Simulation summary

Calculations on MnPd$_{6}$Sb (space group P4/mmm) with DFT (r2SCAN) yield a mass per unit volume of 10.87 g/cm^3, a formation energy with respect to competing phases of 8 meV/atom, a cohesive energy (E$_{coh}$) of 4.18 eV per atom and a density of states at the Fermi level of 0.50 per eV per atom.
Calculations on the (010) Dy$_{2}$NiSn$_{6}$ surface (space group Cmmm) (outermost layer 2 Sn, subsurface Ni and, on the other side, outermost layer Dy, subsurface Sn) with DFT (r2SCAN) yield a γ$_{avg}$ of 0.90 J/m2 and a mean surface stress (f$_{xx}$ + f$_{yy}$)/2 (tension positive) of -0.2 N/m.
With DFT (r2SCAN), we obtain for the (011) CaPtZn$_{2}$ surface (space group Pnma) (remark: on (011), C next to Ca and Zn, H to Pt) an adsorption energy ΔE$_{ads}$ of CH$_{4}$ dissociated into neighboring fragments, calculated with r2SCAN of -0.06 eV.
Calculations on TlCa$_{2}$BiCl$_{8}$ (space group P2/m) with r²SCAN+SOC yield a spin splitting of the valence band of 0.00 meV, a valence-band spin-splitting constant of 0.00 eV Å, a CB spin splitting of 0.00 meV and a linear spin-splitting coefficient of the conduction band of 0.00 eV Å.
Calculations on RbCu$_{3}$Sc$_{2}$S$_{5}$ (space group Cmcm) with r²SCAN shifted to the HSE06 gap yield an a-axis refractive index at 589 nm of 3.02, a refractive index at 589 nm for light polarized along b of 3.03 and a refractive index along the c axis at 589 nm of 3.20.
Calculations on Rb$_{3}$Sr$_{2}$RhO$_{6}$ (space group C2/m) with DFT (r2SCAN) yield a mean atomic volume of 17.1 Å³ per atom.
With r²SCAN and HSE06, we obtain for Er$_{2}$Cu$_{2}$O$_{5}$ (space group Pna2$_{1}$) an elastic constant C$_{11}$ of 235 GPa, an elastic constant C$_{12}$ of 80.8 GPa, an elastic constant C$_{13}$ of 116 GPa, an elastic constant C$_{22}$ of 211 GPa, an elastic constant C$_{23}$ of 90.7 GPa and an elastic constant C$_{33}$ of 234 GPa.
Calculations on vanadium at the La position in LaHPo (space group P-6m2) with r²SCAN with HSE06 band edges yield a ZPL for capture of a valence-band hole (initial charge state -1) of 1.29 eV, a lattice reorganization energy λ (h⁺ capture, initial q = -1) of 0.40 eV, an average phonon energy ⟨ħω⟩ for hole trapping at a defect of charge -1 of 61 meV, a classical barrier for nonradiative hole capture in charge state -1 of 0.49 eV, a peak emission energy E$_{em}$ for hole capture at charge -1 (if radiative) of 0.89 eV and a PL FWHM (300 K, hole capture, initial charge -1) of 0.40 eV.